Computed values

formula & symmetry & system & experiment & functional & remark & result \\
\hline
ZrSnO₃ & R3m, no. 160 & biaxially strained by -1% in the (0001) plane & - & GGA-PBE & - & computed band gap 2.79 eV \\
ScF₃ & Pm3̄m, no. 221 & - & formation enthalpy = -1629.2 kJ/mol (298 K) & GGA-PBEsol & - & formation energy -3.97 eV/atom \\
AlRbSi & P4/nmm, no. 129 & - & - & r2SCAN+rVV10 & - & volume 26.3 Å³/atom \\
RuTcLaSi₂ & I4̄m2, no. 119 & - & - & PBEsol with the coupling to phonons & - & Sommerfeld coefficient γ 11.88 mJ/(mol K²) \\
TiRu3Al2 & P-3m1 & - & - & GGA-PBEsol & without LO-TO splitting & highest zone-center phonon frequency 350 cm-1 \\
MnCa₂SbO₆ & P1̄, no. 2 & - & - & r2SCAN meta-GGA & - & volume 11.7 Å³/atom \\
2H delafossite AuAlO₂ & - & - & - & HSE06 hybrid DFT & - & computed smallest direct gap 2.702 eV \\
Cu₂ScSi₂ & I4/mmm, no. 139 & - & - & r2SCAN+rVV10, from the Fermi surface & - & mean plasma frequency 4.57 eV \\
ordered Cd₀.₅Zn₀.₅Se & P3m1, no. 156 & - & - & PET-OMAD-S (machine-learned potential) & - & volume 25.2 Å³/atom \\
BaPtAs & P-6m2 & - & - & r2SCAN+rVV10 & - & bulk modulus 78 GPa \\
CsSnI2Br & Pnma & - & - & r2SCAN+rVV10 & - & bulk modulus 20 GPa \\
Mg(OH)₂·2H₂O & I4̄m2, no. 119 & - & - & r2SCAN+D3 & - & volume 6.5 Å³/atom \\